Simulation summary

We ran r2SCAN with the gap of HSE06, with independent particles on In₂ScS₄ (space group C2/m) (gap: HSE06, wavelength: 470, height: 94) and found that its maximum principal index of refraction at λ = 470 nm is 3.12.